At the r²SCAN+rVV10 level, Ni₅IrTe₁₂ (space group C2/m, no. 12) shows a distance to the convex hull of 11 meV per atom, a cohesion energy of 3.70 eV per atom, a density of states at the Fermi level of 0.46 per eV per atom, a band value of the electronic specific heat coefficient of 19.8 mJ/(mol K²), a mass per unit volume of 7.81 g/cm^3 and a formation energy per atom including spin-orbit coupling of -0.249 eV per atom.
According to r2SCAN meta-GGA, VCoRhPt (space group Pmmm) has a distance to the convex hull of 13 meV per atom, a cohesion energy of 5.53 eV per atom, a density of states at the Fermi level of 0.68 per eV per atom, a band value of the electronic specific heat coefficient of 6.44 mJ/(mol K²), a mass per unit volume of 12.69 g/cm^3 and a formation energy per atom including spin-orbit coupling of -0.393 eV per atom.
According to r2SCAN meta-GGA, Sr3Ni4P4 (space group Immm) has a distance to the convex hull of 79 meV per atom, a cohesion energy of 4.28 eV per atom, a density of states at the Fermi level of 0.57 per eV per atom, a band value of the electronic specific heat coefficient of 14.9 mJ/(mol K²) and a mass per unit volume of 5.36 g/cm^3.
According to r2SCAN meta-GGA, WCrRhIr (space group Pmmm, no. 47) has a distance to the convex hull of 65 meV per atom, a cohesion energy of 6.18 eV per atom, a density of states at the Fermi level of 0.46 per eV per atom, a band value of the electronic specific heat coefficient of 4.40 mJ/(mol K²), a mass per unit volume of 15.76 g/cm^3 and a formation energy per atom including spin-orbit coupling of -0.169 eV per atom.
At the r2SCAN meta-GGA level, Ti4N5 (space group I4/m) shows a distance to the convex hull of 43 meV per atom, a cohesion energy of 6.47 eV per atom, a density of states at the Fermi level of 0.22 per eV per atom, a band value of the electronic specific heat coefficient of 4.77 mJ/(mol K²) and a mass per unit volume of 4.74 g/cm^3.
According to r2SCAN meta-GGA, Mg₄NbRh₅ (space group P4/mmm, no. 123) has a distance to the convex hull of 79 meV per atom, a cohesion energy of 4.57 eV per atom, a density of states at the Fermi level of 0.44 per eV per atom, a band value of the electronic specific heat coefficient of 10.3 mJ/(mol K²) and a mass per unit volume of 7.73 g/cm^3.
At the r2SCAN meta-GGA level, LaIr2Al2 (space group I4/mmm) shows a distance to the convex hull of 59 meV per atom, a cohesion energy of 5.98 eV per atom, a density of states at the Fermi level of 0.47 per eV per atom, a band value of the electronic specific heat coefficient of 5.60 mJ/(mol K²), a mass per unit volume of 10.05 g/cm^3 and a formation energy per atom including spin-orbit coupling of -0.890 eV per atom.
According to r2SCAN meta-GGA, Zr₃TaCr₈ (space group R3m, no. 160) has a distance to the convex hull of 147 meV per atom, a cohesion energy of 4.26 eV per atom, a density of states at the Fermi level of 0.49 per eV per atom, a band value of the electronic specific heat coefficient of 13.9 mJ/(mol K²), a mass per unit volume of 8.18 g/cm^3 and a formation energy per atom including spin-orbit coupling of 0.144 eV per atom.
According to r²SCAN+rVV10, ordered K₁.₅Li₀.₅USe₃ (space group C2/m, no. 12) has a distance to the convex hull of 2 meV per atom, a cohesion energy of 4.30 eV per atom, a density of states at the Fermi level of 0.20 per eV per atom, a band value of the electronic specific heat coefficient of 2.76 mJ/(mol K²), a mass per unit volume of 5.19 g/cm^3 and a formation energy per atom including spin-orbit coupling of -1.584 eV per atom.
At the r2SCAN meta-GGA level, Sc2MnCo3 (space group P63/mmc) shows a distance to the convex hull of 29 meV per atom, a cohesion energy of 4.50 eV per atom, a density of states at the Fermi level of 0.65 per eV per atom, a band value of the electronic specific heat coefficient of 9.18 mJ/(mol K²) and a mass per unit volume of 6.19 g/cm^3.
According to r2SCAN meta-GGA, ScPt2Si (space group Cmcm) has a distance to the convex hull of 0.0 meV per atom, a cohesion energy of 6.23 eV per atom, a density of states at the Fermi level of 0.25 per eV per atom, a band value of the electronic specific heat coefficient of 2.32 mJ/(mol K²), a mass per unit volume of 12.11 g/cm^3 and a formation energy per atom including spin-orbit coupling of -1.192 eV per atom.
At the r²SCAN+rVV10 level, ThPuBr₅ (space group P2₁/m, no. 11) shows a distance to the convex hull of 39 meV per atom, a cohesion energy of 4.31 eV per atom, a density of states at the Fermi level of 0.51 per eV per atom, a band value of the electronic specific heat coefficient of 8.47 mJ/(mol K²), a mass per unit volume of 6.93 g/cm^3 and a formation energy per atom including spin-orbit coupling of -1.782 eV per atom.
At the r2SCAN meta-GGA level, Y8P3S4 (space group C2/m) shows a distance to the convex hull of 17 meV per atom, a cohesion energy of 5.67 eV per atom, a density of states at the Fermi level of 0.36 per eV per atom, a band value of the electronic specific heat coefficient of 12.8 mJ/(mol K²) and a mass per unit volume of 4.49 g/cm^3.
According to r2SCAN meta-GGA, VCr2Rh9 (space group P4/mmm) has a distance to the convex hull of 10 meV per atom, a cohesion energy of 5.28 eV per atom, a density of states at the Fermi level of 0.97 per eV per atom, a band value of the electronic specific heat coefficient of 27.5 mJ/(mol K²) and a mass per unit volume of 11.03 g/cm^3.
According to r2SCAN meta-GGA, MnNiRuGe (space group F-43m) has a distance to the convex hull of 44 meV per atom, a cohesion energy of 4.80 eV per atom, a density of states at the Fermi level of 0.27 per eV per atom, a band value of the electronic specific heat coefficient of 2.52 mJ/(mol K²) and a mass per unit volume of 9.25 g/cm^3.
At the r²SCAN+rVV10 level, Y₃SbTe₂ (space group P3̄m1, no. 164) shows a distance to the convex hull of 14 meV per atom, a cohesion energy of 5.00 eV per atom, a density of states at the Fermi level of 0.48 per eV per atom, a band value of the electronic specific heat coefficient of 6.78 mJ/(mol K²), a mass per unit volume of 6.11 g/cm^3 and a formation energy per atom including spin-orbit coupling of -1.524 eV per atom.
At the r2SCAN meta-GGA level, La2MgCo9 (space group R3m) shows a distance to the convex hull of 100 meV per atom, a cohesion energy of 4.28 eV per atom, a density of states at the Fermi level of 0.92 per eV per atom, a band value of the electronic specific heat coefficient of 25.9 mJ/(mol K²) and a mass per unit volume of 7.69 g/cm^3.
According to r2SCAN meta-GGA, VCoB (space group Cmcm, no. 63) has a distance to the convex hull of 75 meV per atom, a cohesion energy of 5.73 eV per atom, a density of states at the Fermi level of 0.62 per eV per atom, a band value of the electronic specific heat coefficient of 4.41 mJ/(mol K²) and a mass per unit volume of 6.91 g/cm^3.
At the r2SCAN meta-GGA level, Sr₂Zn₄Ga₃Si (space group P4̄m2, no. 115) shows a distance to the convex hull of 54 meV per atom, a cohesion energy of 2.63 eV per atom, a density of states at the Fermi level of 0.36 per eV per atom, a band value of the electronic specific heat coefficient of 8.4 mJ/(mol K²) and a mass per unit volume of 5.63 g/cm^3.
According to r2SCAN meta-GGA, Pd6AuIn5 (space group Immm) has a distance to the convex hull of 8 meV per atom, a cohesion energy of 3.87 eV per atom, a density of states at the Fermi level of 0.34 per eV per atom, a band value of the electronic specific heat coefficient of 9.6 mJ/(mol K²), a mass per unit volume of 11.35 g/cm^3 and a formation energy per atom including spin-orbit coupling of -0.530 eV per atom.
At the r²SCAN+rVV10 level, LiMnIn₄Se₈ (space group R3m, no. 160) shows a distance to the convex hull of 27 meV per atom, a cohesion energy of 3.44 eV per atom, a density of states at the Fermi level of 0.21 per eV per atom, a band value of the electronic specific heat coefficient of 7.0 mJ/(mol K²) and a mass per unit volume of 5.51 g/cm^3.
According to r2SCAN meta-GGA, Ta₃Nb₂W₄ (space group C2/m, no. 12) has a distance to the convex hull of 20 meV per atom, a cohesion energy of 7.69 eV per atom, a density of states at the Fermi level of 0.75 per eV per atom, a band value of the electronic specific heat coefficient of 15.93 mJ/(mol K²), a mass per unit volume of 15.96 g/cm^3 and a formation energy per atom including spin-orbit coupling of -0.065 eV per atom.
According to r2SCAN meta-GGA, Sc3TaRu4 (space group I4/mmm) has a distance to the convex hull of 0.0 meV per atom, a cohesion energy of 6.31 eV per atom, a density of states at the Fermi level of 0.42 per eV per atom, a band value of the electronic specific heat coefficient of 7.92 mJ/(mol K²), a mass per unit volume of 9.31 g/cm^3 and a formation energy per atom including spin-orbit coupling of -0.661 eV per atom.
At the r2SCAN meta-GGA level, Co₃NiAl₄ (space group P4/mmm, no. 123) shows a distance to the convex hull of 5 meV per atom, a cohesion energy of 4.72 eV per atom, a density of states at the Fermi level of 0.29 per eV per atom, a band value of the electronic specific heat coefficient of 5.52 mJ/(mol K²) and a mass per unit volume of 6.20 g/cm^3.